DFT results

1. monoclinic Sb₄S₃Se₃ [Pm]: r²SCAN+D3(BJ) volume of the conventional unit cell 520.9 Å³, number of formula units Z 2
2. orthorhombic Zn₅O₄S [Cmc2₁]: r²SCAN volume of the conventional unit cell (40 atoms) 522.0 Å³
3. orthorhombic Ag₄Mg₉Sc₁₁ [Cmmm]: r²SCAN volume of the conventional unit cell (48 atoms) 1070 Å³
4. NiAs-type AlP: OFR2 volume of the conventional unit cell (4 atoms) 63.92 Å³
5. tetragonal In₈Pd₂AuAg [P422]: GGA-PBEsol volume of the conventional unit cell 249.1 Å³, number of atoms in the cell 12
6. tetragonal Zn₄Pd₅Ta [P4/mmm]: DFT-LDA volume of the conventional unit cell 136.4 Å³, number of formula units Z 1
7. tetragonal GaY₂La [P4/mmm]: PET-MAD-S 1.6 (machine-learned potential) volume of the conventional unit cell 117.0 Å³, number of formula units Z 1
8. monoclinic Ru₂Ba₃P₄ [P2₁]: r²SCAN volume of the conventional unit cell (Z = 2) 472.7 Å³
9. hexagonal BiPb [P-6m2]: GGA-PBE volume of the conventional unit cell 63.96 Å³, number of formula units Z 1, volume per atom 31.98 Å³
10. LaZrNbO6 [P312]: MACE-MPA-0 (machine-learned potential) volume of the conventional unit cell 134.0 Å³, number of atoms in the cell 9
11. rhombohedral CdK₂Cs₂P₂ [R-3m]: HSE volume of the conventional unit cell (hexagonal axes, 21 atoms) 867.8 Å³
12. FeSi-type RuSi: CHGNet 0.3.0+D3(BJ) (machine-learned potential) volume of the conventional unit cell (8 atoms) 100.4 Å³
13. ε-FeSi [P213]: MACE-MPA-0 (machine-learned potential) volume of the conventional unit cell (8 atoms) 85.96 Å³
14. rhombohedral SnPb₄Se₅ [R-3m]: GGA-PBE volume of the conventional unit cell (hexagonal axes, 30 atoms) 888.3 Å³, volume per atom 29.61 Å³
15. trigonal VTi₂B₄C [P3m1]: r²SCAN volume of the conventional unit cell (8 atoms) 70.08 Å³
16. α-GeTe: r²SCAN+rVV10 volume of the conventional unit cell (hexagonal axes) 163.0 Å³, number of formula units Z 3
17. K2AuOI [Pmma]: r²SCAN volume of the conventional unit cell (10 atoms) 265.8 Å³
18. monoclinic SnHfMg₄O₈ [P2/m]: MACE-MPA-0 (machine-learned potential) volume of the conventional unit cell 162.6 Å³, number of atoms in the cell 14, volume per atom 11.62 Å³
19. Mg3CdS4 [Pmn21]: HSEsol volume of the conventional unit cell 366.1 Å³, number of formula units Z 2
20. tetragonal RuMgGe₄ [I4/mcm]: r²SCAN volume of the conventional unit cell (24 atoms) 406.3 Å³
21. cubic Au₇Cr [Fm-3m]: GGA-PBEsol volume of the conventional unit cell 537.0 Å³, number of atoms in the cell 32
22. RuCo2NiPtAl5 [Amm2]: r²SCAN volume of the conventional unit cell (Z = 2) 249.1 Å³
23. Be2SiC2 [P42/nmc]: r²SCAN+rVV10 volume of the conventional unit cell (10 atoms) 81.80 Å³, volume per atom 8.180 Å³
24. orthorhombic In₉Zr₂Hf [Fmmm]: PET-OMat-S (machine-learned potential) volume of the conventional unit cell (Z = 4) 1096 Å³, volume per atom 22.83 Å³